Calculated properties

| Formula | Space group | Functional | Result |
|---|---|---|---|
| zinc-blende ZnS | F4̄3m | r2SCAN | cell volume 156.5 Å³; number of atoms in the cell 8 |
| TaFeCoPb | F-43m | r2SCAN+rVV10 | unit cell volume 237.8 Å³; number of formula units Z 4 |
| tetragonal HgZn₂SeTe₂ | I4̄m2 | revPBE+D3(BJ) | cell volume (Z = 2) 337.3 Å³; volume per atom 28.11 Å³ |
| V3N | P6322 | HSEsol | volume of the unit cell (8 atoms) 87.36 Å³ |
| monoclinic InNiCa | C2/m | r2SCAN | unit cell volume 262.4 Å³; number of formula units Z 4 |
| cubic Pd₃LaSe₄ | Pm3̄n | PBE | cell volume (16 atoms) 361.7 Å³ |
| trigonal In₂Mg₃N₄ | P3̄m1 | r2SCAN | volume of the conventional unit cell 118.3 Å³; number of atoms in the cell 9 |
| TiIrAl2 | I-4m2 | SevenNet-0 (machine-learned potential) | unit-cell volume (8 atoms) 119.6 Å³ |
| monoclinic Cd₂Cu₂Ba₂O₅ | C2/m | r2SCAN | volume of the unit cell 337.3 Å³; number of atoms in the cell 22 |
| brookite (titanium dioxide) | - | PET-OMat-S (machine-learned potential) | cell volume V 264.8 Å³; number of atoms in the cell 24 |
| orthorhombic CdScLaMg | Imm2 | PBEsol | volume of the unit cell 204.9 Å³; number of atoms in the cell 8 |
| BaNi5Ga3 | Cmmm | r2SCAN | conventional cell volume 286.4 Å³; number of formula units Z 2 |
| monoclinic HgCu₂SiTe₂S₂ | C2 | r2SCAN | unit cell volume (Z = 2) 372.6 Å³; volume per atom 23.29 Å³ |
| monoclinic In₆Zn₃Hf₂La | C2/m | AM05 | volume of the conventional unit cell 497.3 Å³; number of atoms in the cell 24; volume per atom 20.72 Å³ |
| monoclinic BiYNa₂O₄ | P2/m | r2SCAN+D3(BJ)-ATM | unit cell volume (8 atoms) 113.7 Å³ |
| Sc2S3 | Pbcn | HSE06 | unit cell volume 409.0 Å³; number of formula units Z 4 |